Simulation summary

* PtRhS4 (space group C2/m, #12): r²SCAN+rVV10 principal EFG component V_zz at the Rh site 3.97 ×10²¹ V/m², rhodium electric field gradient (EFG) asymmetry parameter 0.38
* La2Pt2Zn (space group P4/mbm): r2SCAN principal EFG component V_zz at the La site -7.30 ×10²¹ V/m², absolute value of eQV_zz/h at the lanthanum nucleus 36.3 MHz, highest NQR transition frequency for La 7.70 MHz, principal EFG component V_zz at the Zn site 2.25 ×10²¹ V/m², zinc electric field gradient (EFG) asymmetry parameter 0.00
* Pd8SnGe2 (space group Immm, #71): r2SCAN principal EFG component V_zz at the Sn site -3.73 ×10²¹ V/m², tin electric field gradient (EFG) asymmetry parameter 0.75, principal EFG component V_zz at the Ge site 5.09 ×10²¹ V/m², germanium electric field gradient (EFG) asymmetry parameter 0.23, absolute value of eQV_zz/h at the germanium nucleus 24.1 MHz, highest NQR transition frequency for Ge 4.00 MHz
* K2CrMoN4 (space group P1, #1): r2SCAN principal EFG component V_zz at the Cr site -1.03 ×10²¹ V/m², chromium electric field gradient (EFG) asymmetry parameter 0.93, absolute value of eQV_zz/h at the chromium nucleus 3.75 MHz, highest NQR transition frequency for Cr 2.13 MHz, principal EFG component V_zz at the Mo site -0.68 ×10²¹ V/m², molybdenum electric field gradient (EFG) asymmetry parameter 0.28
* PbTiWO6 (space group P-31c, #163): r2SCAN principal EFG component V_zz at the W site -0.79 ×10²¹ V/m², tungsten electric field gradient (EFG) asymmetry parameter 0.00, principal EFG component V_zz at the O site 1.89 ×10²¹ V/m², oxygen electric field gradient (EFG) asymmetry parameter 0.36, absolute value of eQV_zz/h at the oxygen nucleus 1.17 MHz, highest NQR transition frequency for O 0.343 MHz
* SrMn3Ge2 (space group P63/mmc, #194): r2SCAN principal EFG component V_zz at the Sr site -2.71 ×10²¹ V/m², strontium electric field gradient (EFG) asymmetry parameter 0.00, absolute value of eQV_zz/h at the strontium nucleus 20.0 MHz, highest NQR transition frequency for Sr 3.33 MHz, principal EFG component V_zz at the Ge site 3.24 ×10²¹ V/m², germanium electric field gradient (EFG) asymmetry parameter 0.00
* SO2Cl2 (space group Fdd2, #43): r²SCAN+rVV10 principal EFG component V_zz at the S site -7.11 ×10²¹ V/m², sulfur electric field gradient (EFG) asymmetry parameter 0.43, absolute value of eQV_zz/h at the sulfur nucleus 11.9 MHz, highest NQR transition frequency for S 6.15 MHz, principal EFG component V_zz at the Cl site 37.9 ×10²¹ V/m², chlorine electric field gradient (EFG) asymmetry parameter 0.08
* Y2BiNpO8 (space group Cmmm, #65): r2SCAN principal EFG component V_zz at the Y site -6.05 ×10²¹ V/m², yttrium electric field gradient (EFG) asymmetry parameter 0.73, principal EFG component V_zz at the Bi site -38.7 ×10²¹ V/m², bismuth electric field gradient (EFG) asymmetry parameter 0.22, absolute value of eQV_zz/h at the bismuth nucleus 395 MHz, highest NQR transition frequency for Bi 65.6 MHz
* SrVP (space group P4/nmm, #129): r²SCAN+rVV10 principal EFG component V_zz at the Sr site -5.09 ×10²¹ V/m², strontium electric field gradient (EFG) asymmetry parameter 0.00, absolute value of eQV_zz/h at the strontium nucleus 37.5 MHz, highest NQR transition frequency for Sr 6.25 MHz, principal EFG component V_zz at the V site 0.65 ×10²¹ V/m², vanadium electric field gradient (EFG) asymmetry parameter 0.00
* AuGa (space group Pnma, #62): r2SCAN principal EFG component V_zz at the Ga site -3.80 ×10²¹ V/m², gallium electric field gradient (EFG) asymmetry parameter 0.05, absolute value of eQV_zz/h at the gallium nucleus 15.7 MHz, highest NQR transition frequency for Ga 7.86 MHz
* NaZn2AlSe4 (space group I-42m, #121): r²SCAN+rVV10 principal EFG component V_zz at the Se site -19.9 ×10²¹ V/m², selenium electric field gradient (EFG) asymmetry parameter 0.05
* FeIrGa (space group P-62m): r2SCAN principal EFG component V_zz at the Fe site 3.16 ×10²¹ V/m², iron electric field gradient (EFG) asymmetry parameter 0.29, principal EFG component V_zz at the Ga site 8.56 ×10²¹ V/m², gallium electric field gradient (EFG) asymmetry parameter 0.49, absolute value of eQV_zz/h at the gallium nucleus 35.4 MHz, highest NQR transition frequency for Ga 18.4 MHz
* Y4AgAl12 (space group Im-3m, #229): r2SCAN principal EFG component V_zz at the Y site 4.83 ×10²¹ V/m², yttrium electric field gradient (EFG) asymmetry parameter 0.00, principal EFG component V_zz at the Ag site 0.00 ×10²¹ V/m²
* Ta4FeSi (space group P4/mcc): r2SCAN principal EFG component V_zz at the Si site 3.48 ×10²¹ V/m², silicon electric field gradient (EFG) asymmetry parameter 0.00
* Sr2InSn (space group P4/mmm, #123): r2SCAN principal EFG component V_zz at the Sr site -1.26 ×10²¹ V/m², strontium electric field gradient (EFG) asymmetry parameter 0.60, absolute value of eQV_zz/h at the strontium nucleus 9.27 MHz, highest NQR transition frequency for Sr 1.50 MHz, principal EFG component V_zz at the In site -5.13 ×10²¹ V/m², indium electric field gradient (EFG) asymmetry parameter 0.00
* Fe2NiCu (space group Pmmm, #47): r2SCAN principal EFG component V_zz at the Fe site 4.70 ×10²¹ V/m², iron electric field gradient (EFG) asymmetry parameter 0.08, principal EFG component V_zz at the Ni site 2.17 ×10²¹ V/m², nickel electric field gradient (EFG) asymmetry parameter 0.73, absolute value of eQV_zz/h at the nickel nucleus 8.50 MHz, highest NQR transition frequency for Ni 4.61 MHz